At the r2SCAN meta-GGA level, CaScMg6 [P-6m2] shows an interband imaginary permittivity ε″ at 3 eV of 7.4 and an interband imaginary permittivity ε″ at 5 eV of 2.7.
At the r2SCAN+rVV10 level, Zn2AsN3 [Cmc21] shows a formation energy from the elements of -0.15 eV/atom.
At the r2SCAN+rVV10 level, Ni (100)/VNi$_{3}$ (001) shows an ideal work of separation of 6.48 J/m², a minimum atom–atom distance between film and substrate of 2.44 angstrom and a ΔΦ (Ni relative to VNi$_{3}$) of 0.22 eV.
According to r2SCAN+rVV10, GeSbS [Pnna] has a vibrational Helmholtz free energy at 50 K of 32 meV/atom, a vibrational Helmholtz free energy at 100 K of 27 meV/atom, a vibrational Helmholtz free energy at 200 K of 6 meV/atom, a vibrational Helmholtz free energy at 298 K of -26 meV/atom, a vibrational Helmholtz free energy at 600 K of -167 meV/atom and a vibrational Helmholtz free energy at 1000 K of -412 meV/atom.
At the r2SCAN+rVV10 level, Sr4AuN2 [Cmcm] shows an occupation n_5d per Au atom of 9.9, an occupied Au 5d band centre relative to E$_{F}$ of -4.98 eV, an occupation n_2p per N atom of 4.8 and an occupied N 2p band centre relative to E$_{F}$ of -1.52 eV.
At the HSEsol level, Pt4NiCd [P4/mmm] shows a density of states within about 0.2 eV of the Fermi energy of 0.375 states/eV per atom and a maximum spin magnetic moment on a single atom of 1.276 Bohr magnetons.
At the r2SCAN meta-GGA level, tetragonal Sr$_{2}$Ni$_{3}$IrAs$_{4}$ [P-4m2] shows an electronic density of states N(E$_{F}$) with SO coupling of 0.60 per eV per atom.
At the r2SCAN meta-GGA level, TaFePt6 [P4/mmm] shows a largest spin magnetic moment in an atom-centered sphere of 3.58 Bohr magnetons.
At the HSE06 hybrid DFT level, C13H13FO4 [P21] shows a calculated smallest direct gap of 5.63 eV and a calculated electronic band gap E$_{g}$ with SOC included of 5.62 eV.
At the r2SCAN+rVV10 level, monoclinic C$_{9}$H$_{7}$BrN$_{2}$O$_{4}$ [P2$_{1}$] shows a shortest C–Br distance of 1.90 angstrom.
At the r2SCAN+rVV10 level, 1L MoSSe (S side down) on a Ti (10-11) electrode (remark: the sheet didn't stay whole) shows a rigid work of separation of 3.715 J/m², a vertical separation d$_{z}$ at the interface of 1.58 angstrom, a contact work function of 4.054 eV and a vacuum level shift on adding the 2D layer of 0.387 eV.
According to r2SCAN+DMFT at 600 K with a fixed double counting, monoclinic Ca$_{2}$Ti [P2/c] (double counting: fixed, bands: r2scan, kelvin: 600) has a magnetic-ion character at the poorer band edge in DMFT, set to 0 if gapless or if a wide band determines the gap of 0.00 %.
At the r2SCAN+rVV10 with HSE06 band edges level, Al$_\text{Sn}$ in monoclinic Al$_{4}$SnSe$_{7}$ [Pc] shows an ε(0/+) − E$_{v}$ of 1.76 eV, an E$_{c}$ − ε(0/+) of 1.45 eV, an ε(-/0) − E$_{v}$ of 2.14 eV and an E$_{c}$ − ε(-/0) of 1.07 eV.
At the r2SCAN+rVV10 shifted to the HSE06 gap level, monoclinic Ge$_{2}$OF$_{2}$ [C2/m] shows a static refractive index n(0) of 1.91, a high-frequency dielectric constant ε$_{∞}$ of 3.65, a n at 589 nm of 1.97, an optical anisotropy Δn in the long-wavelength limit of 0.089, a birefringence at 589 nm of 0.106 and an Abbe's number of 21.
According to r2SCAN+D3(BJ)-ATM, tetragonal Rb$_{2}$TlTaSe$_{4}$ [I-42m] has a frequency of the lowest Γ-point optical mode (negative values denote imaginary frequencies) of 37.04 cm⁻¹, an orientationally averaged electronic relative permittivity ε$_{r}$,∞ of 4.743, an orientationally averaged refractive index in the long-wavelength limit of 2.178 and an extraordinary minus ordinary refractive index of 0.376.
According to HSE06 with spin-orbit coupling, monoclinic CuZnAlTe$_{3}$ [Cm] has a calculated bandgap of 1.64 eV.